formula & space group & system & functional & remark & result \\
\hline
Hf$_{2}$ZnN (hafnium zinc nitride) & P6$_{3}$/mmc & - & DFT (PBEsol) & - & atomic volume 15.3 A^3/atom \\
Sr-Au-In-Bi compound Sr$_{2}$Au$_{4}$In$_{3}$Bi & P$\bar{4}$m2 & - & r2SCAN meta-GGA & - & Sr-4d N(E$_{F}$) per eV per Sr atom 0.48; Au-5d N(E$_{F}$) per eV per Au atom 0.095; In-5s N(E$_{F}$) per eV per In atom 0.090; In-5p N(E$_{F}$) per eV per In atom 0.61; Bi-6s N(E$_{F}$) per eV per Bi atom 0.072; Bi-6p N(E$_{F}$) per eV per Bi atom 0.41 \\
Lu4ZrAg5 & P4/mmm & - & DFT (PBEsol) & - & atomic volume 21.1 A^3/atom \\
hexagonal Bi$_2$IrY$_6$ & No. 189 & - & r2SCAN+rVV10 & - & net magnetic moment μ 0.37 μB per atom \\
KCaAs & P4/nmm & - & r2SCAN meta-GGA & - & atomic volume 33.3 A^3/atom \\
BiCu$_{2}$O$_{4}$ (bismuth copper oxide) & I4$_{1}$/a & - & r2SCAN shifted to the HSE06 gap & - & ordinary refractive index at 589 nm 3.23; real part of the refractive index for E ∥ c at 589 nm 3.87 \\
In2PaBr4Cl2 & C2/m & - & r2SCAN+rVV10 & - & energy above hull (E$_{hull}$) 22 meV per atom; E$_{coh}$ 3.72 eV atom⁻¹; mass per unit volume 4.75 g/cm³; formation energy E$_{f}$ calculated with spin–orbit coupling (SOC) -1.415 eV atom⁻¹ \\
SeF & P1 & - & HSE06 hybrid DFT & - & calculated minimum vertical gap between the valence and conduction bands 2.45 eV; calculated E$_{gap}$ with SO coupling 2.33 eV; calculated minimum vertical band gap in the presence of SOC 2.38 eV \\
C15 TiCo$_{2}$ & Fd$\bar{3}$m & - & r2SCAN meta-GGA & - & shortest Co–Co distance 2.36 Å; shortest Ti–Co distance 2.77 Å \\
Pd$_{3}$Pb on top of ZnO(0001) & - & - & r2SCAN with HSE06 band edges & this method failed its lab check & electron injection barrier 0.05 eV; hole injection barrier 2.45 eV \\
ZnSnP$_{14}$ (zinc tin phosphide) & Pnma & - & r2SCAN meta-GGA & - & atomic volume 21.2 A^3/atom \\
Nb4NiGe & P4/mcc & - & r2SCAN meta-GGA & - & atomic volume 16.3 A^3/atom \\
C14H8AgN5 & C2/c & - & r2SCAN+rVV10 & - & elastic tensor component C$_{46}$ 1.7 GPa \\
Y2CoAl3 & R-3m & - & r2SCAN meta-GGA & - & interband imaginary permittivity ε″ at 3 eV 13; interband imaginary permittivity ε″ at 5 eV 10 \\
Bi$_{2}$CoPdO$_{6}$ (bismuth cobalt palladium oxide) & P2$_{1}$/c & - & r2SCAN+U & - & avg. Bader vol. (Bi) 16.7 Å^3; avg. Bader vol. (Co) 8.9 Å^3; avg. Bader vol. (Pd) 10.9 Å^3; avg. Bader vol. (O) 11.7 Å^3 \\
RuIn3 & P42/mnm & Sn on In's site, site 8j at 0.34 0.34 0.26, in the growth that favours it most & r2SCAN with HSE06 band edges & - & formation energy ΔE$_{f}$ with the Fermi level at the center of the bandgap -0.05 eV \\
Sc5As4S & Immm & - & r2SCAN meta-GGA & - & Sc-3d N(E$_{F}$) per eV per Sc atom 0.33; As-4s N(E$_{F}$) per eV per As atom 0.001; As-4p N(E$_{F}$) per eV per As atom 0.058; S-3p N(E$_{F}$) per eV per S atom 0.032 \\
VNi$_{6}$Ge$_{6}$ (vanadium nickel germanide) & P6/mmm & - & DFT (PBEsol) & - & lowest zone-center optical phonon frequency (negative if imaginary) -61.78 cm⁻¹ \\
Y-Zn-In compound YZn$_{9}$In$_{2}$ & R$\bar{3}$m & - & r2SCAN meta-GGA & - & bare intraband plasma frequency ħω_p 5.29 eV; lowest unscreened intraband plasma energy over electric-field directions 4.45 eV; energy of the lowest plasmon mode 12.24 eV; plasmonic quality factor −ε$_{1}$/ε$_{2}$ at 633 nm 0.58; solar absorptance of an opaque sample 23 %; luminous transmittance of a 10 nm thick film 10 % \\
InAlSb$_{2}$ (indium aluminum antimonide) & R3m & electron carriers & r2SCAN + SOC & The undoped crystal's own electrons and holes change the coefficient by 10 μV/K or more up to 10¹⁸ per cm³ at 900 K, and the second set's often at heavier doping and lower temperature too. Those values hang on the gap, and on giving electrons and holes the same relaxation time. r2SCAN usually makes a gap too narrow. HSE06 gives these bands a gap of 0.91 eV & absolute Seebeck coefficient S(T = 900 K) at doping level N = 1e+18 cm⁻³ -510 uV/K; absolute Seebeck coefficient S(T = 900 K) at doping level N = 1e+19 cm⁻³ -394 uV/K; absolute Seebeck coefficient S(T = 900 K) at doping level N = 1e+20 cm⁻³ -218 uV/K; absolute Seebeck coefficient S(T = 900 K) at doping level N = 1e+21 cm⁻³ -103 uV/K \\
wurtzite aluminium nitride & - & interstitial Mn ($\mathrm{Mn_{i}}$) diffusion, charge state +2, unpaired electrons: 5 & r2SCAN meta-GGA & this method missed its lab check & migration energy barrier E$_{m}$ within the (0 0 1) plane 1.24 eV \\
HgGeSe & P3m1 & holes & HSE06 + SOC & - & absolute Seebeck coefficient S(T = 600 K) at doping level N = 1e+18 cm⁻³ -24 uV/K; absolute Seebeck coefficient S(T = 600 K) at doping level N = 1e+19 cm⁻³ 151 uV/K; absolute Seebeck coefficient S(T = 600 K) at doping level N = 1e+20 cm⁻³ 148 uV/K; absolute Seebeck coefficient S(T = 600 K) at doping level N = 1e+21 cm⁻³ 38 uV/K \\
RbKAuAs (rubidium potassium gold arsenide) & Ama2 & at 6 GPa & DFT (PBEsol) & doubtful & ε$_{s}$ 12.7 \\
MgRh$_{6}$P$_{4}$ (magnesium rhodium phosphide) & P$\bar{6}$m2 & - & r2SCAN meta-GGA & - & temperature coefficient of resistivity at 300 K 0.36 % per K; 77 K resistivity 17 μΩ-cm; lowest 8 nm nanowire resistivity among the three axes at 300 K 130 μΩ-cm; 300 K current-weighted mean free path of conduction electrons 2.6 nm; Drude scattering time τ at 300 K 7.4 fs; electronic thermal conductivity LσT at 300 K (Wiedemann–Franz) 7.2 W/m-K \\